Simulation summary

Formula & Symmetry & System & Theory & Remark & Result \\
\hline
tetragonal LaAgTiO₄ & No. 129 & electron transport & r²SCAN+SOC & - & absolute Seebeck coefficient S(T = 300 K) at doping level N = 1e+18 cm⁻³ -465 μV K⁻¹; absolute Seebeck coefficient S(T = 300 K) at doping level N = 1e+19 cm⁻³ -271 μV K⁻¹; absolute Seebeck coefficient S(T = 300 K) at doping level N = 1e+20 cm⁻³ -105 μV K⁻¹ \\
orthorhombic WMoNi₄ & No. 47 & - & r2SCAN & - & 400–700 nm absorption cross section per volume of a sphere in water in the small-particle limit 8.2 μm²/μm³; 700–1350 nm absorption cross section per volume of a sphere in water in the small-particle limit 3.3 μm²/μm³ \\
Mg6NbGa12 & R-3 & - & r2SCAN & - & DOS at the Fermi level 0.43 per eV per atom \\
RaVF6 & R-3m & - & PBEsol+SOC & - & computed bandgap energy 0.00 eV \\
rhombohedral Ga₃Al₄P₇ & No. 146 & Alᵢ⁰ defect, vs. pure elements, 28 atoms/cell & PET-OMat-S+D3(BJ) (machine-learned potential) & - & ΔEf 3.62 eV \\
kesterite Cu₂ZnSnSe₄ & - & Ag_Sn defect, 1 out of 4 & r2SCAN & - & lattice parameter a 5.691 Å; lattice parameter c 11.30 Å; average distance from the impurity site to the 4 nearest atoms 2.569 Å; per-atom volume change ΔV/V0 -0.979 % \\
tetragonal TaMo₃ & No. 129 & - & r2SCAN & - & maximum ρλ over the transport axes 11.9 ×10⁻¹⁶ Ω m² \\
NbRh3 & Pm-3m & - & r2SCAN & - & resistivity temperature coefficient α at 300 K 0.37 % per K; resistivity ρ at T = 77 K 1.1 μΩ·cm; resistivity of a 8 nm nanowire along the most favorable of the three axes at 300 K 20 μΩ·cm; current-weighted MFP at 300 K 13 nm; Drude relaxation time at 300 K 17 fs; electronic part of the thermal conductivity at 300 K derived from the electrical resistivity via the W–F law 86 W m-1 K-1 \\
cubic Co₂FeAl & No. 225 & +1.5% [111] uniaxial strain, lateral dimensions fixed & r2SCAN & - & frequency of the lowest Γ-point optical mode (negative values denote imaginary frequencies) 239.5 cm^-1 \\
rhombohedral NaRuCl₆ & No. 166 & - & r²SCAN+rVV10 & - & average volume of sodium atoms by Bader partitioning 11.0 Å³; average volume of ruthenium atoms by Bader partitioning 11.8 Å³; average volume of chlorine atoms by Bader partitioning 33.0 Å³ \\
tetragonal K₂PtH₄ & No. 136 & mobile holes (h⁺) & HSE06+SOC & The holes are so heavy that they may hop rather than move in bands, which the calculation assumes & maximum S²σ/τ at 300 K 5.6 ×10¹⁰ W/(m K² s); maximum S²σ/τ at 600 K 4.3 ×10¹⁰ W/(m K² s); maximum S²σ/τ at 900 K 3.4 ×10¹⁰ W/(m K² s) \\
hexagonal La₄NS₃Cl₃ & No. 186 & V_Cl⁰ defect, Cl-rich & r2SCAN & - & ΔEf 4.41 eV \\